When Fe6CoPd12 [R-3] is calculated with r²SCAN, the density of states at the Fermi level is 0.63 per eV per atom. We ran r²SCAN on the (11-26) surface plane of MgTiN2 [R-3m] (N termination above MgTi) and found that its outward relaxation of surface N atoms relative to the slab center is -0.05 Å. As measured, OsS2 (Pa-3) has a cohesive energy of 5.11 eV per atom (heats of formation). As measured, OsS2 (cubic, Pa-3) has a density of 9.47 g/cm³. When osmium disulfide [Pnnm] is calculated with r2SCAN+rVV10, the calculated density is 9.13 g/cm^3 and the cohesive energy is 5.41 eV atom⁻¹. When the (100) surface plane of BaAu3Si [I4mm] (9.3 Å film) is calculated with r²SCAN, the WF is 3.5 eV. When Co2FeAl [Fm-3m] (+1.6% biaxial strain in the (110) plane) is calculated with r²SCAN, the average in-plane stress (σ_xx + σ_yy)/2 (tensile > 0) is 6.497 GPa. We ran r2SCAN+rVV10 on half-Heusler ScPtSb and found that its volume per atom is 21 A^3/atom. We ran r²SCAN on Sn6Si3Ge [R3m] (at 6 GPa) and found that its cell parameter a is 4.219 Å, its c is 51.83 Å, its calculated density is 5.420 g/cm^3, its average nearest-neighbour interatomic distance is 2.521 Å, its shortest bond length from Si to its first coordination sphere is 2.347 Å and its longest Si bond length in the first coordination shell is 2.565 Å. When MnNi9Sn2 [P4/mmm] is calculated with r²SCAN, the density of states at the Fermi level is 0.64 per eV per atom. We ran r²SCAN on Pb5Zr3Ti2O15 [Cm] and found that its energy spacing of the two uppermost valence bands is 0.12 eV. We ran r2SCAN+rVV10 with HSE06 band edges on As on Se's site in beta-GaSe [P63/mmc] (in the growth that favours it most) and found that its E_f(q = 0, E_F = E_VBM) is 1.32 eV and its E_f(q = -1, E_F = E_VBM) is 1.39 eV. We ran r2SCAN+rVV10 on CdGaCl4 [P-1] and found that its 4d orbital population per Cd atom (occupied states) is 10, its Cd 4d-band center vs. VBM (occupied states) is -7.44 eV, its 4s orbital population per Ga atom (occupied states) is 0.9, its Ga 4s-band center vs. VBM (occupied states) is -9.27 eV, its 4p orbital population per Ga atom (occupied states) is 1.5 and its 3p orbital population per Cl atom (occupied states) is 5.4. We ran HSE on HgPuO2(TeO3)2 [C2/m] and found that its calculated monolayer bandgap E_g is 3.13 eV. When Rb2LaHgF8 [P-1] is calculated with r²SCAN, the magnitude of the spin contribution to the mercury magnetic moment in the presence of SOC is 0.32 μB and the net spin moment μ_S from a spin-orbit calculation is 0.97 μB per formula unit. When AgCuO2 [P63/mmc] is calculated with r2SCAN+U, the net spin moment is 0.0 μ_B/atom. We ran r2SCAN+rVV10 on BaZnTiSe4 [P4/nbm] and found that its m_h (∥ ab) is 1.1 m₀ and its m*_h,∥c is 0.61 m₀. We ran r2SCAN+U on barium monoferrite [P6322] and found that its net spin moment is 0.0 μ_B/atom.